Calculated properties

crystal & symmetry & theory & result \\
\hline
SrNiGe3 & I4mm & r2SCAN meta-GGA & shear modulus 45.4 GPa; Young's modulus 115 GPa; Poisson ratio 0.27; density 6.37 g/cm³; hydrostatic bulk modulus 83.4 GPa; universal anisotropy index 0.07 \\
HfZn5 & Cmmm & r2SCAN meta-GGA & shear modulus 55 GPa; Young's modulus 141 GPa \\